Al5Pd6Sc (Cmmm) by r2SCAN → compression modulus 160 GPa
Ga4Na3KTe8 (P21) by r²SCAN+rVV10 → compression modulus 24 GPa
GdH2Br (R-3m) by r²SCAN+rVV10 → compression modulus 39 GPa
GaRhTi (P63/mmc) by r2SCAN → compression modulus 177 GPa
CuZrGeSb (P4/nmm) by r2SCAN → compression modulus 106 GPa
Bi2Cd2RbCs (P4mm) by PBEsol → compression modulus 18 GPa
SnRh2As (P21/c) by r2SCAN → compression modulus 161 GPa
Mg6ZnSn (P4/mmm) by r2SCAN → compression modulus 47 GPa
InV5 (Cmmm) by r2SCAN → compression modulus 133 GPa
Sn3Ni2Ca3 (C2/m) by r2SCAN → compression modulus 50 GPa
Al5P4Sb (Imm2) by GFN1-xTB (tight binding) → compression modulus 71 GPa
V3Mo5 (P4/mmm) by PET-OMat-S (machine-learned potential) → compression modulus 227 GPa
LaMgNO (P4/mmm) by PBEsol → compression modulus 126 GPa
FeRbCs2Br5F (Cm) by r²SCAN+U → compression modulus 16 GPa
NiCaSi2 (Cmcm) by r2SCAN → compression modulus 102 GPa
Ba3Ga3N5 (C2/c) by r2SCAN → compression modulus 85 GPa
W2BaNa2O8 (R-3) by r2SCAN → compression modulus 46 GPa
CuC4N10H10Br2 (P-1) by r²SCAN+rVV10 → compression modulus 19 GPa
double perovskite TiMgLa2O6 by r²SCAN+rVV10 → compression modulus 163 GPa
GaPtNiTi (I-4m2) by r2SCAN → compression modulus 192 GPa
PdCo2Sc4 (R-3m) by r2SCAN → compression modulus 83 GPa
WAlO4 (Cmmm) by r²SCAN+U → compression modulus 249 GPa
clinopyroxene CrLiGe2O6 (P21/c) by PBE0 → compression modulus 107 GPa
ZrHf2Te3H6 (Cm) by PBEsol → compression modulus 97 GPa